First-principles data

When ThAu2 (P6/mmm, hexagonal) is calculated with r2SCAN meta-GGA, the D(EF) with spin-orbit interaction is 0.52 per eV per atom.